crystal	symmetry	method	volume of the conventional unit cell (12 atoms) [Å³]
Al3P2As	I-4m2	PET-OMat-S (machine-learned potential)	260.6